First-principles data

At the r²SCAN+U level, EuCo2(AsO4)2 [R-3] shows an energy above hull of 62 meV/atom, a states at Fermi level of 0.12 per eV per atom, an unenhanced Sommerfeld coefficient of 3.6 mJ/(mol K²) and a density of 5.75 g/cm³.